First-principles data

Ir₂CoLuB₂ [Cmmm] by r²SCAN -> energy above the hull (EAH) 0.0 meV/atom, cohesive energy 6.62 eV/atom, DOS(EF) 0.27 per eV per atom, bare Sommerfeld coefficient 3.78 mJ/(mol K²), density 14.55 g/cm³, formation energy per atom including spin-orbit coupling -0.663 eV/atom
La5PtZn4 [P4/mmm] by r²SCAN -> energy above the hull (EAH) 32 meV/atom, cohesive energy 3.62 eV/atom, DOS(EF) 0.79 per eV per atom, bare Sommerfeld coefficient 18.6 mJ/(mol K²), density 7.33 g/cm³, formation energy per atom including spin-orbit coupling -0.490 eV/atom
SnGa₃Sc₄ [Imm2] by r²SCAN -> energy above the hull (EAH) 28 meV/atom, cohesive energy 4.15 eV/atom, DOS(EF) 0.76 per eV per atom, bare Sommerfeld coefficient 14.32 mJ/(mol K²), density 5.04 g/cm³, formation energy per atom including spin-orbit coupling -0.669 eV/atom
PbNa₄Ge₂S₆ [C2] by r²SCAN -> phonon entropy at 50 K 52 J/(mol K), phonon entropy at 100 K 156 J/(mol K), phonon entropy at 200 K 325 J/(mol K), phonon entropy at 298 K 441 J/(mol K), phonon entropy at 600 K 658 J/(mol K), phonon entropy at 1000 K 822 J/(mol K)
VTiO₄ [Cm] by r²SCAN+U -> phonon entropy at 50 K 3.0 J/(mol K), phonon entropy at 100 K 17.4 J/(mol K), phonon entropy at 200 K 58.2 J/(mol K), phonon entropy at 298 K 96.6 J/(mol K), phonon entropy at 600 K 184.2 J/(mol K), phonon entropy at 1000 K 256.2 J/(mol K)
Zr2GeN [P63/mmc], element: Ge by a learned potential, harmonic, at constant volume, without any electrons' part, on a structure that the potential relaxed and DFT didn't -> lattice specific heat Cv at 298 K (harmonic phonons, ML potential) 86.0 J/(mol K)
NdKTe₂ [R3̄m] by r²SCAN+rVV10 -> phonon entropy at 50 K 31.6 J/(mol K), phonon entropy at 100 K 80.4 J/(mol K), phonon entropy at 200 K 143.2 J/(mol K), phonon entropy at 298 K 182.0 J/(mol K), phonon entropy at 600 K 250.8 J/(mol K), phonon entropy at 1000 K 301.6 J/(mol K)
Ba3SSe2 [P-3m1] by PET-OMAD-S (machine-learned potential) -> frequency of the lowest Γ-point optical mode (negative values denote imaginary frequencies) 60.46 cm^-1, coefficient of linear expansion at 300 K averaged over the three principal axes 15.29 ×10⁻⁶ K⁻¹, linear thermal expansion coefficient perpendicular to the c axis at 300 K 12.51 ×10⁻⁶ K⁻¹, αc at 300 K 20.86 ×10⁻⁶ K⁻¹, Grüneisen parameter at 300 K 1.549, Cp(300 K) 149.34 J/(mol K)
RuZr₄ [I4/m] by PBEsol+DMFT -> coefficient of the T-linear term in the electronic heat capacity 15.075 mJ/(mol K²)
BiI₂Br [C2/m] by r²SCAN+rVV10 -> phonon entropy at 50 K 58.0 J/(mol K), phonon entropy at 100 K 112.4 J/(mol K), phonon entropy at 200 K 176.8 J/(mol K), phonon entropy at 298 K 216.0 J/(mol K), phonon entropy at 600 K 285.2 J/(mol K), phonon entropy at 1000 K 336.0 J/(mol K)
IrLu₆O₁₂ [R3̄] by r²SCAN -> isochoric molar heat capacity at 50 K 74 J/(mol K), isochoric molar heat capacity at 100 K 169 J/(mol K), isochoric molar heat capacity at 200 K 304 J/(mol K), isochoric molar heat capacity at 298 K 374 J/(mol K), isochoric molar heat capacity at 600 K 445 J/(mol K), isochoric molar heat capacity at 1000 K 462 J/(mol K)
NiAl3 by r²SCAN -> volume change relative to the constituent elements -1.68 %, formation energy (E_form) -159.6 kJ/mol, decomposition energy (compound minus competing phases) -4.8 kJ/mol
Al₆MnTi [P4/mmm] by r²SCAN -> energy above the hull (EAH) 0.0 meV/atom, cohesive energy 4.03 eV/atom, DOS(EF) 0.27 per eV per atom, bare Sommerfeld coefficient 5.12 mJ/(mol K²), density 3.70 g/cm³
CuLuSrS₃ [Cmcm] by GGA-PBEsol -> frequency of the lowest Γ-point optical mode (negative values denote imaginary frequencies) 53.13 cm^-1, coefficient of linear expansion at 300 K averaged over the three principal axes 14.53 ×10⁻⁶ K⁻¹, Grüneisen parameter at 300 K 1.458, Cp(300 K) 141.90 J/(mol K), entropy at 298.15 K 199.80 J/(mol K)
RhMnSi [P6̄2m] by r²SCAN -> energy above the hull (EAH) 0.0 meV/atom, cohesive energy 5.17 eV/atom, DOS(EF) 0.25 per eV per atom, bare Sommerfeld coefficient 1.77 mJ/(mol K²), density 7.45 g/cm³
Ga₂AgLa₄ [R3̄m] by r²SCAN -> energy above the hull (EAH) 73 meV/atom, cohesive energy 3.89 eV/atom, DOS(EF) 1.00 per eV per atom, bare Sommerfeld coefficient 16.45 mJ/(mol K²), density 6.37 g/cm³
CaTi2Pt2 [I4/mmm] by r²SCAN -> energy above the hull (EAH) 7 meV/atom, cohesive energy 5.46 eV/atom, DOS(EF) 0.53 per eV per atom, bare Sommerfeld coefficient 6.25 mJ/(mol K²), density 8.70 g/cm³, formation energy per atom including spin-orbit coupling -0.893 eV/atom
SnCdF₆ [R3̄] by r²SCAN -> isochoric molar heat capacity at 50 K 45.6 J/(mol K), isochoric molar heat capacity at 100 K 93.6 J/(mol K), isochoric molar heat capacity at 200 K 145.6 J/(mol K), isochoric molar heat capacity at 298 K 168.8 J/(mol K), isochoric molar heat capacity at 600 K 190.4 J/(mol K), isochoric molar heat capacity at 1000 K 196.0 J/(mol K)
CuCo₅ [P6̄m2] by PBEsol+DMFT -> coefficient of the T-linear term in the electronic heat capacity 66.90 mJ/(mol K²)
Ce₄CNH₂ [P2/m] by r²SCAN -> energy above the hull (EAH) 13 meV/atom, cohesive energy 4.88 eV/atom, DOS(EF) 0.98 per eV per atom, bare Sommerfeld coefficient 18.40 mJ/(mol K²), density 7.11 g/cm³
Ag₃KF₆ [Cmmm] by r²SCAN -> energy above the hull (EAH) 22 meV/atom, cohesive energy 3.11 eV/atom, DOS(EF) 0.14 per eV per atom, bare Sommerfeld coefficient 3.4 mJ/(mol K²), density 4.78 g/cm³
FeMnV [P3m1] by r²SCAN -> energy above the hull (EAH) 42 meV/atom, cohesive energy 4.31 eV/atom, DOS(EF) 0.41 per eV per atom, bare Sommerfeld coefficient 2.91 mJ/(mol K²), density 7.17 g/cm³
Y2AgS [Cmcm] by r²SCAN -> energy above the hull (EAH) 4 meV/atom, cohesive energy 4.81 eV/atom, DOS(EF) 0.50 per eV per atom, bare Sommerfeld coefficient 4.68 mJ/(mol K²), density 5.72 g/cm³
Ni₅Ca [P6/mmm] by PBEsol+DMFT at 600 K with a fixed double counting -> smaller of the magnetic-ion shares of the valence and conduction band edge states in DMFT, taken as 0 when no gap exists or a wide band sets it 0.00 %, electronic heat capacity coefficient by DMFT 42.6 mJ/(mol K²)